Computed values

Within SevenNet-l3i5 (machine-learned potential), cubic Zr$_8$CN (Fm-3m) is found to have a unit-cell volume (Z = 4) of 792.9 Å³ and a volume per atom of 19.82 Å³.

MgAuZn2 (I-4m2) was studied in PBEsol, where its volume of the unit cell (8 atoms) equals 125.4 Å³.

Within r²SCAN+rVV10, tetragonal LaOs$_2$Ge$_2$ (I4/mmm) is found to have a volume of the conventional unit cell of 186.7 Å³ and a number of atoms in the cell of 10.

Within r2SCAN, bilayer nickelate La$_3$Ni$_2$O$_6$ is found to have a conventional cell volume (Z = 2) of 303.4 Å³.

Within PBEsol, Cs2Ru4As3P (Amm2) is found to have a unit cell volume (20 atoms) of 463.4 Å³ and a volume per atom of 23.17 Å³.

Within PET-OMAD-S (machine-learned potential), hexagonal Tl$_3$Pb (P6$_3$/mmc) is found to have a volume of the conventional unit cell of 231.4 Å³ and a number of atoms in the cell of 8.

LaLuCr2CSi2 (Cmcm) was studied in PBEsol, where its volume of the unit cell equals 458.0 Å³ and its number of formula units Z equals 4.

Within r²SCAN+rVV10, trigonal RbTlB$_2$Cl$_8$ (P-3) is found to have a unit cell volume (Z = 1) of 319.4 Å³ and a volume per atom of 26.62 Å³.